Calculated properties

PBE run on hexagonal NdZn3P3 (#194) finished: ρ = 5.05 g/cm³, total density of states (TDOS) at E_F = 0.02 per eV per atom
r2SCAN+D4 run on trigonal AlGeTe3 (#162) finished: ρ = 5.32 g/cm³, E_compound − E_competing phases = -1 meV atom⁻¹
r2SCAN+rVV10 run on trigonal NaNb2Se3S (#156) finished: ρ = 5.36 g/cm³, cohesive energy = 4.86 eV atom⁻¹, total density of states (TDOS) at E_F = 0.46 per eV per atom
r²SCAN run on orthorhombic ScMo2B4 (#71) finished: ρ = 6.65 g/cm³, cohesive energy = 6.43 eV atom⁻¹, total density of states (TDOS) at E_F = 0.21 per eV per atom
r2SCAN+rVV10 run on Rb2Ag2HfSe4 (C222) finished: ρ = 5.54 g/cm³, E_compound − E_competing phases = -2 meV atom⁻¹, cohesive energy = 3.94 eV atom⁻¹
PBE run on hexagonal LiGaSn (#186) finished: ρ = 4.97 g/cm³, E_compound − E_competing phases = -13 meV atom⁻¹, cohesive energy = 2.72 eV atom⁻¹, total density of states (TDOS) at E_F = 0.136 per eV per atom
r²SCAN run on rhombohedral Ca2ScVO6 (#146) finished: ρ = 3.90 g/cm³, E_compound − E_competing phases = 73 meV atom⁻¹, cohesive energy = 6.21 eV atom⁻¹
r²SCAN run on cubic CuZnAl (#216) finished: ρ = 5.57 g/cm³, cohesive energy = 3.04 eV atom⁻¹, total density of states (TDOS) at E_F = 0.319 per eV per atom